Calculated properties

DFT-r2SCAN run on VNi₂Si₃ in R3m finished: average volume per atom = 13.2 Å^3/atom
r2SCAN with HSE06 band edges run on beryllia in P4₂/mnm, Ga_Be, growth conditions most conducive to defect formation finished: ΔHf (EF = E_VBM + Eg/2) = 2.12 eV
DFT-r2SCAN run on Ta2Zr2GeSi in P4mm finished: average volume per atom = 17.9 Å^3/atom
r2SCAN + SOC run on Fe₄RhAu in F-43m finished: orbital magnetic moment of iron with spins along the a axis = 0.038 μ_B, orbital magnetic moment of rhodium with spins along the a axis = 0.029 μ_B, orbital magnetic moment of gold with spins along the a axis = 0.049 μ_B
DFT-r2SCAN run on FeIrPd₂ in P4/mmm finished: enthalpy of formation = -0.02 eV atom⁻¹
r2SCAN+rVV10 run on Y₆Si₂AsTe₃ in C2/m finished: ε2^inter(0.5 eV) = 0.36, ε2^inter(0.75 eV) = 0.45, ε2^inter(1 eV) = 1.6, ε2^inter(1.25 eV) = 6.9, ε2^inter(1.5 eV) = 11, ε2^inter(2 eV) = 9.7
HSE06 + SOC run on GaSe₂ in P1, electron transport finished: max. power factor/τ (T = 300 K) = 14 ×10¹⁰ W/(m K² s), max. power factor/τ (T = 600 K) = 46 ×10¹⁰ W/(m K² s), max. power factor/τ (T = 900 K) = 84 ×10¹⁰ W/(m K² s)
r2SCAN+rVV10 run on FrAu3Se2 in P-3m1 finished: hull distance = 0.0 meV/atom, D_calc = 8.97 g/cc, DFT+SOC formation energy = -0.438 eV atom⁻¹
r2SCAN with hybrid band edges run on amorphous Si₀.₈Ti₀.₂O₁.₂₂N₀.₅₂/4H-SiC (remark: a learned potential made the glass; this method failed a lab check: barrier for electrons) finished: conduction band offset (CBO, Si₀.₈Ti₀.₂O₁.₂₂N₀.₅₂ minus 4H-SiC) = 0.90 eV
DFT-r2SCAN run on cuprous hexafluoroantimonate (1 0 0) in Fm-3m, terminated by F over CuSbF₄ finished: outward shift δz of outer F atoms with respect to mid-slab = 0.06 Å
DFT-HSE06 run on Li2CeAcSe4 in P2/m finished: calculated band gap Eg = 2.45 eV
DFT-HSE06 run on 4H-carborundum in P6₃mc, V_C–V_C pair finished: total magnetization for charge state q = +4 = 0 μ_B, total magnetization for charge state q = +3 = 1 μ_B, total magnetization for charge state q = +2 = 0 μ_B, total magnetization for charge state q = +1 = 1 μ_B, total magnetization for charge state q = 0 = 0 μ_B, total magnetization for charge state q = -1 = 1 μ_B
r2SCAN with HSE06 band edges run on CdZn₂S₃ in Cc, V_S, 4a site at x = 0.14, y = 0.26, z = 0.87, growth conditions giving the lowest defect formation energy (remark: further charges may be stable) finished: formation energy (charge +2, Fermi level at VBM) = -1.02 eV, formation energy (charge +1, Fermi level at VBM) = 0.77 eV, formation energy (charge 0, Fermi level at VBM) = 2.00 eV
DFT-HSE06 run on Sr₄MgZnSbAs₃ in Cm finished: enthalpy of mixing ΔH_mix from the Cm end members Sr₄MgZnSb₄ and Sr₄MgZnAs₄ = 7.929 meV/atom
DFT (LDA) run on Y₆Ge₂SbSe₃ in P-1, neutral Sb_Se (site 1 of 2), 36-site supercell, all Δμ = 0 relative to the elemental phases (remark: doubtful: it includes the strain energy of another functional's geometry) finished: ΔEf = 1.44 eV
DFT-HSE06 run on CsGaBP₂O₈(OH) in P2₁/c finished: calculated band gap Eg = 6.89 eV
strained cells' levels (r2SCAN, without spin-orbit coupling) run on MgHg₃Te₄ in P-43m finished: electron DP constant = 5.1 eV
r2SCAN+rVV10 run on C₁₅H₁₄N₂O₄ in C2/c finished: hull distance = 228 meV/atom, cohesive energy of the solid = 5.06 eV atom⁻¹, D_calc = 1.50 g/cc
DFT-r2SCAN run on orthorhombic ruthenium diboride finished: net magnetization = 0.00 μB/atom
r2SCAN+rVV10 run on C₁₆H₁₂BrNO₃ in P-1 finished: per-atom electron population of the occupied N(2p) states = 3.6, VBM-referenced center of mass of the occupied N 2p partial DOS = -6.13 eV, per-atom electron population of the occupied Br(4p) states = 5.0, VBM-referenced center of mass of the occupied Br 4p partial DOS = -2.56 eV
DFT-r2SCAN run on KAu4In2 in I4/mcm finished: ε2^inter(3 eV) = 8.0, ε2^inter(5 eV) = 3.6
DFT-r2SCAN run on Ba7Ti(BO3)6 in R-3 finished: average net Bader charge per Ba atom = 1.63 e, average net Bader charge per Ti atom = 2.40 e, average net Bader charge per B atom = 2.39 e, average net Bader charge per O atom = -1.56 e
DFT-HSE06 run on Pt5Mn in P4/mmm (remark: not the ground state) finished: polycrystalline transverse sound velocity = 1.878 km s⁻¹, Debye characteristic temperature from elastic data = 254.5 K
DFT-PBEsol run on Fe₈N, (101)-oriented slab, ca. 8 Å thick finished: work function Φ = 4.96 eV